{"compound": "MgZnBe3S5", "space_group": "Imm2", "system": "temperature: 300, grain: 20", "method": "Boltzmann equation in PET-MAD, on a structure that the potential relaxed and DFT didn't", "average lattice thermal conductivity at 300 K from the Boltzmann transport equation with a machine-learned potential [W m⁻¹ K⁻¹]": 22.45, "phonon thermal conductivity in the direction of highest conductivity at 300 K from Boltzmann transport calculations with an ML potential [W m⁻¹ K⁻¹]": 28.04, "phonon thermal conductivity κ_ph in the direction where it is lowest, from the Boltzmann equation with an ML potential at 300 K [W m⁻¹ K⁻¹]": 11.90, "κ_ph anisotropy ratio (max/min, 300 K, MLFF + BTE)": 2.36, "Tr(κ_L)/3 of the isotope-pure crystal at 300 K from the phonon Boltzmann equation with an ML interatomic potential [W m⁻¹ K⁻¹]": 23.63, "average phonon linewidth as a percentage of frequency at 300 K from a BTE calculation with a machine learning potential (MLP) [%]": 0.62}
{"compound": "LuAlO3", "space_group": "Pnma", "system": "temperature: 300", "lab value": "thermal conductivity 11 W/(m K) (perovskite, single crystal, 298 K, undoped, approximate average of literature data)", "method": "Boltzmann equation in PET-MAD, on a structure that the potential relaxed and DFT didn't", "average lattice thermal conductivity at 300 K from the Boltzmann transport equation with a machine-learned potential [W m⁻¹ K⁻¹]": 10.34, "phonon thermal conductivity in the direction of highest conductivity at 300 K from Boltzmann transport calculations with an ML potential [W m⁻¹ K⁻¹]": 11.33, "phonon thermal conductivity κ_ph in the direction where it is lowest, from the Boltzmann equation with an ML potential at 300 K [W m⁻¹ K⁻¹]": 9.30, "κ_ph anisotropy ratio (max/min, 300 K, MLFF + BTE)": 1.22, "Tr(κ_L)/3 of the isotope-pure crystal at 300 K from the phonon Boltzmann equation with an ML interatomic potential [W m⁻¹ K⁻¹]": 10.34, "average phonon linewidth as a percentage of frequency at 300 K from a BTE calculation with a machine learning potential (MLP) [%]": 1.45}
{"compound": "YScO2HF", "space_group": "R3m", "system": "temperature: 300", "method": "Boltzmann equation in PET-MAD, on a structure that the potential relaxed and DFT didn't", "average lattice thermal conductivity at 300 K from the Boltzmann transport equation with a machine-learned potential [W m⁻¹ K⁻¹]": 4.19, "phonon thermal conductivity in the direction of highest conductivity at 300 K from Boltzmann transport calculations with an ML potential [W m⁻¹ K⁻¹]": 5.04, "phonon thermal conductivity κ_ph in the direction where it is lowest, from the Boltzmann equation with an ML potential at 300 K [W m⁻¹ K⁻¹]": 3.76, "κ_ph anisotropy ratio (max/min, 300 K, MLFF + BTE)": 1.34, "Tr(κ_L)/3 of the isotope-pure crystal at 300 K from the phonon Boltzmann equation with an ML interatomic potential [W m⁻¹ K⁻¹]": 4.20, "average phonon linewidth as a percentage of frequency at 300 K from a BTE calculation with a machine learning potential (MLP) [%]": 5.79}
{"compound": "ZnBe3Te4", "space_group": "P-43m", "system": "temperature: 300", "method": "Boltzmann equation in PET-MAD, on a structure that the potential relaxed and DFT didn't", "average lattice thermal conductivity at 300 K from the Boltzmann transport equation with a machine-learned potential [W m⁻¹ K⁻¹]": 26.44, "phonon thermal conductivity in the direction of highest conductivity at 300 K from Boltzmann transport calculations with an ML potential [W m⁻¹ K⁻¹]": 26.44, "phonon thermal conductivity κ_ph in the direction where it is lowest, from the Boltzmann equation with an ML potential at 300 K [W m⁻¹ K⁻¹]": 26.44, "κ_ph anisotropy ratio (max/min, 300 K, MLFF + BTE)": 1.00, "Tr(κ_L)/3 of the isotope-pure crystal at 300 K from the phonon Boltzmann equation with an ML interatomic potential [W m⁻¹ K⁻¹]": 29.39, "average phonon linewidth as a percentage of frequency at 300 K from a BTE calculation with a machine learning potential (MLP) [%]": 0.51}